{"formula": "Cr4InMo", "sg": "F-43m, No. 216", "xc": "DFT (PBEsol)", "cell volume (24 atoms) [Å³]": 316.3}